Simulation summary

Task: estimate the PBEsol result for chromium rhodium nitride (Cr3RhN) in #115.
Answer: conventional cell volume (5 atoms) 53.85 Å³

Q: What does PBEsol give for ordered CdS0.5Te0.5 in #160?
A: The unit cell volume (hexagonal axes, 12 atoms) is 351.4 Å³.

Task: estimate the r2SCAN result for cesium sodium indium oxide (Cs2Na3InO4) in #14.
Answer: conventional cell volume 749.6 Å³ and number of atoms in the cell 40

Q: What does r2SCAN give for the Ca-Pt compound Ca5Pt2 in #15?
A: The unit cell volume (28 atoms) is 812.5 Å³.